First-principles data

Mg₁₂AgIn₃ intermetallic [#123]; r²SCAN; mean Mg Bader volume: 10.9 Å^3; mean Ag Bader volume: 49.7 Å^3; mean In Bader volume: 55.2 Å^3
Ba₂AgSn₃ intermetallic [#69]; r²SCAN; mean Ba Bader volume: 30.5 Å^3; mean Ag Bader volume: 29.9 Å^3; mean Sn Bader volume: 37.9 Å^3
Ti₁₂RhAl₃ intermetallic [#123]; r²SCAN; mean Ti Bader volume: 14.1 Å^3; mean Rh Bader volume: 26.6 Å^3; mean Al Bader volume: 22.1 Å^3
YScGa₄ intermetallic [#216]; r²SCAN; mean Y Bader volume: 16.5 Å^3; mean Sc Bader volume: 13.3 Å^3; mean Ga Bader volume: 20.1 Å^3
CaSn₃ intermetallic [#221]; r²SCAN; mean Ca Bader volume: 14.4 Å^3; mean Sn Bader volume: 30.7 Å^3
ordered Sr₀.₅Ca₀.₅Pd₂ [#216]; r²SCAN; mean Sr Bader volume: 17.6 Å^3; mean Ca Bader volume: 13.8 Å^3; mean Pd Bader volume: 21.4 Å^3
LaCo8Si5 [I4/mcm]; r²SCAN; mean La Bader volume: 19.0 Å^3; mean Co Bader volume: 11.7 Å^3; mean Si Bader volume: 12.5 Å^3
Y₂CoNiGa₄ intermetallic [#38]; r²SCAN; mean Y Bader volume: 15.5 Å^3; mean Co Bader volume: 16.1 Å^3; mean Ni Bader volume: 16.1 Å^3; mean Ga Bader volume: 18.5 Å^3
Cu3Cr4Te8 [Imm2]; r²SCAN; mean Cu Bader volume: 15.9 Å^3; mean Cr Bader volume: 12.3 Å^3; mean Te Bader volume: 33.5 Å^3
yttrium magnesium rhodium arsenide (Y₂MgRh₄As₃) [#115]; r²SCAN; mean Y Bader volume: 15.2 Å^3; mean Mg Bader volume: 5.6 Å^3; mean Rh Bader volume: 20.6 Å^3; mean As Bader volume: 19.3 Å^3
CaGa4Al2 [Cmcm]; r²SCAN; mean Ca Bader volume: 14.3 Å^3; mean Ga Bader volume: 24.5 Å^3; mean Al Bader volume: 13.3 Å^3
ordered LaGa₀.₅Al₀.₅ [#38]; r²SCAN; mean La Bader volume: 27.7 Å^3; mean Ga Bader volume: 32.9 Å^3; mean Al Bader volume: 27.0 Å^3